Task: estimate the rev-vdW-DF2 result for RuAlTi in Pmmm (superlattice with 1/1 periodicity) (remark: doubtful: it includes the strain energy of another functional's geometry).
Answer: heat of formation -0.51 eV atom⁻¹

Q: What does r2SCAN+rVV10 give for mullite-type Bi₂Al₄O₉ (010)/tetragonal Ga₂AsP (100) [zincblende (110)]?
A: The interface separation energy is 0.559 J/m2, the minimum atom–atom distance between film and substrate is 1.90 Å and the interface dipole potential step ΔV is -1.29 eV.

Q: What does r2SCAN+rVV10 give for C2/m HgCdO2(010) on I-42d CuPN2(110)?
A: The interface separation energy is 1.24 J/m2, the minimum atom–atom distance between film and substrate is 1.56 Å and the interface dipole potential step ΔV is -1.30 eV.

Task: estimate the r2SCAN+rVV10 result for Rb₅Te₂I₂ in Cmce.
Answer: atomic volume 45.0 A^3/atom

Task: estimate the r²SCAN result for GaNb₂C MAX phase (evaluated at temperature T = 300 K).
Answer: cubic anharmonic force as a percentage of the harmonic force at classical thermal displacements 13, percent of heat-carrying phonon scattering due to four-phonon processes 5 and coherence contribution to lattice thermal conductivity in percent 1

Q: What does r2SCAN + SOC give for CaO₂ in I4/mmm?
A: The valence-band spin-splitting energy is 0.00 meV, the valence-band spin-splitting coefficient α is 0.00 eV Å, the spin splitting of the conduction band is 0.00 meV and the SOC-induced spin-splitting parameter α (conduction band) is 0.00 eV Å.

Task: estimate the r2SCAN+U result for WVAlO₆ in P3̄1c.
Answer: magnitude of the V spin magnetic moment with spin-orbit coupling 1.59 μ_B

Task: estimate the r²SCAN result for Au₂CuCa₈ in Cm.
Answer: EFG tensor eigenvalue Vzz for Cu -1.51 ×10²¹ V/m², Cu-site field-gradient asymmetry parameter 0.75, size of the Cu NMR quadrupolar coupling CQ 8.02 MHz and highest nuclear quadrupole resonance frequency of copper 4.37 MHz

Task: estimate the r2SCAN+U result for CoMgSrF₆ in P3̄1c (evaluated at temperature T = 300 K).
Answer: lattice contribution to the thermal conductivity 4.0 W/m·K, monoisotopic lattice thermal conductivity 4.0 W/m·K, polycrystalline lattice thermal conductivity (100 nm grain size) 3.1 W/m·K, lattice thermal diffusivity 1.6 mm²/s, heat capacity at constant volume (Cv) 2.54 MJ/(m³ K) and anharmonic phonon linewidth as a percentage of phonon frequency (weighted by heat capacity) 2.8

Task: estimate the r2SCAN+rVV10 shifted to the HSE06 gap result for C2H6O in Pc.
Answer: E_onset (direct absorption, α = 1/μm) 7.98 eV, calculated absorption edge offset above Eg 0.25 eV, E_onset (direct absorption, α = 10/μm) 9.03 eV, direct absorption coefficient at 589 nm 0.00 per μm and theoretical maximum power conversion efficiency of a 0.5 μm thick solar cell from direct absorption 0.0 %

Task: estimate the r²SCAN result for Cu₂AgSbS₄ in I4̄2m.
Answer: optical dielectric constant (real part, 633 nm) 7.7 and Im(ε) at 633 nm 4.5

Task: estimate the r2SCAN with HSE06 band edges result for a lithium-on-calcium antisite defect (Li_{Ca}) in Li₄CaB₂O₆ in Pnnm (remark: further charges may be stable).
Answer: zero-phonon transition energy for electron capture by the q = 0 defect 4.83 eV, reorganization energy for electron capture by the q = 0 defect 1.51 eV, mean phonon energy ħω for electron capture at q = 0 92 meV, lower limit on the Huang–Rhys factor for electron capture by a center of charge 0 16.4, classical NMP barrier (e⁻ capture, initial charge state 0) 1.82 eV and PL peak position for radiative electron capture by the 0 charge state 3.31 eV

Q: What does r2SCAN+U give for perovskite VCdO₃ in Pnma?
A: The C44 is 87.4 GPa, the C55 is 115 GPa and the C66 is 88.2 GPa.

Q: What does r²SCAN give for BaMgZnV2O8 in Iba2?
A: The dNN(V–O) is 1.69 Å, the dNN(Mg–O) is 2.04 Å, the dNN(Zn–O) is 2.05 Å and the dNN(Ba–O) is 2.76 Å.

Task: estimate the SevenNet-l3i5 (machine-learned potential) result for Rb2PdF5 in P4/mmm.
Answer: wavenumber of the lowest-lying optical phonon at the Brillouin zone centre (negative if imaginary) 42.40 1/cm

Q: What does r²SCAN give for GaAuMn₄C₂ in P6̄m2?
A: The optical dielectric constant (real part, 633 nm) is 1.6 and the Im(ε) at 633 nm is 25.

Q: What does an optimally tuned hybrid with spin-orbit coupling give for ZnScGaO4 in R3m?
A: The calculated electronic band gap is 5.01 eV.

Task: estimate the r2SCAN+U result for cubic MnK₂F₆ (111) (outermost layer K, subsurface 3 F).
Answer: surface formation energy 0.14 J/m2

Task: estimate the DFT-LDA result for Pt₂NbTaS₆Se₂ in Cm (remark: doubtful: it includes the strain energy of another functional's geometry).
Answer: heat of formation -0.70 eV atom⁻¹

Q: What does Stillinger-Weber (force field) give for ZnHg₂Te₃ (010) in Cc (20.3 Å thin film)?
A: The surface formation energy is 0.55 J/m2.

Task: estimate the r2SCAN+rVV10 result for SrNiSb in C2/m.
Answer: B0 51 GPa

Q: What does DD-RSH-CAM give for interstitial carbon (Cᵢ) in monoclinic Ga₂O₃ (remark: further charges may be stable)?
A: The (+4/+2) defect level above the top of the valence band is 3.30 eV, the (+4/+2) defect level below the bottom of the conduction band is 2.43 eV, the (+2/0) defect level above the top of the valence band is 4.56 eV and the (+2/0) defect level below the bottom of the conduction band is 1.17 eV.

Task: estimate the r²SCAN result for alpha-BiLi.
Answer: imaginary part of the interband dielectric function at 3 eV 1.1 and imaginary part of the interband dielectric function at 5 eV 5.5

Q: What does SevenNet-0 (machine-learned potential) give for a neutral vacancy on the hafnium sublattice (V_{Hf}) in Hf₂Al₂Ti₂C₅ in R3̄m (supercell size: 33 atoms, reference: pure elements)?
A: The E_f is 6.02 eV.

Q: What does r2SCAN+U give for the (100) surface of Bi2Fe2Ga2O9 in Pbam (ending in Bi over GaO)?
A: The surface formation energy is 0.89 J/m2.

Task: estimate the r2SCAN+rVV10 result for Sn₂Au₃ in R3̄m.
Answer: calculated electronic band gap 0.00 eV

Q: What does r2SCAN + SOC give for RuZn₃Rb₂F₁₂ in R3̄m?
A: The magnetic anisotropy energy density is -3.63 MJ/m³, the anisotropy energy E_ani is -6.4 meV per magnetic atom and the spin-only magnetisation is 0.08 T.

Q: What does r²SCAN give for VUSr₂S₆ in P1̄?
A: The U atomic magnetic moment μ(U) is 1.26 μ_B and the V atomic magnetic moment μ(V) is 1.61 μ_B.

Q: What does GGA-PBEsol give for SnRuMnTi in F4̄3m?
A: The B0 is 206 GPa.

Q: What does r²SCAN give for Ga₂CuCa₂ in C2/m?
A: The L* is 80, the redness (a*) is 1, the b* is 3 and the chroma (C*ab) is 3.

Task: estimate the r²SCAN result for Am₄Cm₆O₁₉ in Cm.
Answer: dNN(Am–O) 2.21 Å and Cm–O nearest-neighbor distance 2.26 Å

Q: What does r²SCAN give for GaSc₅Si₂ in I4/mcm?
A: The Sc 3d PDOS at EF (states/eV/Sc atom) is 0.74, the Ga 4s PDOS at EF (states/eV/Ga atom) is 0.005, the Ga 4p PDOS at EF (states/eV/Ga atom) is 0.14 and the Si 3p PDOS at EF (states/eV/Si atom) is 0.11.